At the DFT-PBEsol level, CsCl-type MgAg shows a unit cell volume (2 atoms) of 35.36 Å³.
According to r²SCANh, Na₂Ni₇O₁₄ in #2 has a volume of the conventional unit cell (Z = 1) of 264.3 Å³.
According to DFT (LDA), PdAl₃ in #11 has a volume of the unit cell of 121.5 Å³, a number of formula units Z of 2 and a volume per atom of 15.18 Å³.
At the vdW-DF-C09 level, beta-In₂Se₃ in #166 shows a volume of the conventional unit cell (hexagonal axes) of 377.8 Å³ and a number of formula units Z of 3.